DFT results

ZrRh (space group No. 63); hybrid DFT (HSE06); density of states N(E) averaged over approximately EF ± 0.2 eV 0.521 states/eV per atom; mean magnitude of the group velocity on the Fermi surface 4.765 10⁵ m/s
Cr6GaGe (space group No. 200), +2.4% biaxial strain in the (001) plane, other dimensions held; DFT (r2SCAN); density of states N(E) averaged over approximately EF ± 0.2 eV 0.785 states/eV per atom; elastic strain energy 23.27 meV/atom; half-trace of the in-plane stress tensor (compression negative) 12.46 GPa
ordered Hf0.5Zr1.5GeN (space group No. 156); HISS; density of states N(E) averaged over approximately EF ± 0.2 eV 0.312 states/eV per atom
HfSnS2 (10-10) (space group No. 166), 10.0 Å film; r²SCAN+SOC (remark: doubtful); density of states N(E) averaged over approximately EF ± 0.2 eV 0.314 states/eV per atom
Sc4NS3 (space group No. 65); DFT (r2SCAN); density of states N(E) averaged over approximately EF ± 0.2 eV 0.365 states/eV per atom
NiPt4Al5 (space group P3m1), on the lattice of NiAg4Al5; DFT (PBEsol); density of states N(E) averaged over approximately EF ± 0.2 eV 0.452 states/eV per atom
YZr2N3 (space group No. 164); HSE03+SOC; density of states N(E) averaged over approximately EF ± 0.2 eV 0.242 states/eV per atom
Fe2RuCd3 (space group No. 123); AM05; density of states N(E) averaged over approximately EF ± 0.2 eV 0.867 states/eV per atom; spin polarization P close to the Fermi level -62.27 %; largest single-site spin moment (m_max) 2.573 Bohr magnetons
ordered Cs0.5K0.5GaPb (space group No. 99); TPSS (remark: doubtful: the k-mesh, or the interpolation on it, may be too coarse); density of states N(E) averaged over approximately EF ± 0.2 eV 0.245 states/eV per atom
Lu2Zr2Ag (space group I4/mmm); DFT (r2SCAN); density of states N(E) averaged over approximately EF ± 0.2 eV 1.223 states/eV per atom
W2MoNi (space group No. 123); AM05; density of states N(E) averaged over approximately EF ± 0.2 eV 0.825 states/eV per atom; mean magnitude of the group velocity on the Fermi surface 5.184 10⁵ m/s
Ni3N (space group P6322), +3% biaxial strain in the (10-10) plane, other dimensions held; DFT (PBEsol); density of states N(E) averaged over approximately EF ± 0.2 eV 0.655 states/eV per atom; elastic strain energy 24.54 meV/atom; half-trace of the in-plane stress tensor (compression negative) 12.64 GPa